{"formula": "BaCaMn₂O₅", "sg": "P4/mmm", "case": "at 300 K", "xc": "r2SCAN+U", "median speed (heat carriers along the best direction) [km/s]": 2.8, "median lifetime (heat carriers along the best direction) [ps]": 6.4}
{"formula": "SiNCl", "sg": "Pca21", "xc": "r2SCAN+rVV10", "hole density of states mass [m_e]": 3.9, "effective density of valence states at 300 K [per cm³]": 2e+20, "distance to the next valence band [eV]": 0.12}
{"formula": "Sr₂InRhO₆", "sg": "Fm3̄m", "xc": "DFT-r2SCAN", "nearest neighbours (Rh–O) [Å]": 1.94, "nearest neighbours (In–O) [Å]": 2.09, "nearest neighbours (Sr–O) [Å]": 2.85}
{"formula": "Hg2ZnF8", "sg": "P-1", "xc": "r2SCAN+rVV10", "field gradient Vzz (Zn) [×10²¹ V/m²]": -2.51, "field gradient's asymmetry (Zn)": 0.41, "quadrupole coupling size (Zn) [MHz]": 7.39, "highest NQR line (Zn) [MHz]": 2.15}